We ran DFT (r2SCAN) on Nb₃Pb/SiGe(110) and found that its interfacial energy is 0.39 J m⁻². We ran DFT (r2SCAN) on PdSi/Si(100), with interfacial F and found that its interfacial energy is 0.27 J m⁻². When ScB12 on c-BN(001) is calculated with DFT (r2SCAN), the interfacial energy is 2.43 J m⁻². We ran DFT (r2SCAN) on V on CdTe(001) and found that its interfacial energy is 0.727 J m⁻². When SrGe/AlSb(001) is calculated with DFT (r2SCAN), the interfacial energy is -0.26 J m⁻². We ran DFT (r2SCAN) on Sc₅Si₃/Si(110), with interfacial Mg and found that its interfacial energy is 0.54 J m⁻². When Ti₅Si₃/ZnTe(001) is calculated with DFT (r2SCAN), the interfacial energy is 0.97 J m⁻². We ran DFT (r2SCAN) on Zr3Ga2 on N-terminated diamond(001) and found that its interfacial energy is 1.45 J m⁻².